Computed values

Task: estimate the r²SCAN result for Rb2MgZn2Se4 (010) in C2/m (4.0-Å-thick slab).
Answer: surface energy 0.40 J/m²

Task: estimate the PET-OMat-S+D3(BJ) (machine-learned potential) result for AsNS2F6 in C2/m (under 1.5 GPa).
Answer: volume 14.8 Å³ per atom

Task: estimate the r²SCAN result for Sn5O(PO4)6 in R-3.
Answer: energy above hull 58 meV/atom, cohesive energy 5.11 eV/atom, density 3.66 g/cm³ and formation energy with spin-orbit coupling -2.115 eV/atom

Task: estimate the HSE06 with spin–orbit coupling result for hole carriers in platinum monosulfide in P42/m.
Answer: Seebeck coefficient at 900 K (doping 1e+18 per cm³) 733 μV/K, Seebeck coefficient at 900 K (doping 1e+19 per cm³) 608 μV/K, Seebeck coefficient at 900 K (doping 1e+20 per cm³) 411 μV/K and Seebeck coefficient at 900 K (doping 1e+21 per cm³) 212 μV/K

Task: estimate the r2SCAN+rVV10 with HSE06 band edges result for C on As's site in BaAs2 in Pc (site 2a at 0.11 0.49 0.24, in the growth that favours it most).
Answer: formation energy with Fermi level in mid gap 2.91 eV

Task: estimate the r2SCAN+D4 result for Sb2Te2S in R-3m.
Answer: density 5.84 g/cm³ and energy above competing phases 3 meV/atom

Task: estimate the r²SCAN result for Na2NbF6 in P42/mnm.
Answer: mean Bader basin volume (Na) 8.2 Å³, mean Bader basin volume (Nb) 10.5 Å³ and mean Bader basin volume (F) 16.9 Å³

Task: estimate the r²SCAN result for rubidium cyanate in Ima2.
Answer: field gradient Vzz (O) 11.3 ×10²¹ V/m², field gradient's asymmetry (O) 0.02, quadrupole coupling size (O) 6.99 MHz, highest NQR line (O) 2.10 MHz, field gradient Vzz (N) -1.35 ×10²¹ V/m² and field gradient's asymmetry (N) 0.36

Q: What does r²SCAN give for Mo5Cr3 in Cmmm?
A: The colour CIELAB (L*) is 82, the colour CIELAB (a*) is 0.00, the colour CIELAB (b*) is 1 and the colour CIELAB (C*) is 1.

Q: What does r2SCAN+U+rVV10 give for Mn3BrCl7 in P3m1?
A: The states at the Fermi level per eV per atom of its element (Mn 3d) is 0.84, the states at the Fermi level per eV per atom of its element (Br 4p) is 0.23 and the states at the Fermi level per eV per atom of its element (Cl 3p) is 0.63.

Q: What does r²SCAN give for orthorhombic Y2TiO5 in Pnma?
A: The bulk modulus is 148 GPa.

Q: What does r2SCAN with HSE06 band edges give for a Cr dopant on a Li site (Cr_Li) in Li4TaNb3O12 in R3 (site 3a: 0 0 0.5) (remark: further charges may be stable)?
A: The transition level above valence band (+5/+4) is 1.31 eV, the transition level below conduction band (+5/+4) is 3.72 eV, the transition level above valence band (+4/+3) is 1.40 eV, the transition level below conduction band (+4/+3) is 3.63 eV, the transition level above valence band (+3/+2) is 1.87 eV and the transition level below conduction band (+3/+2) is 3.16 eV.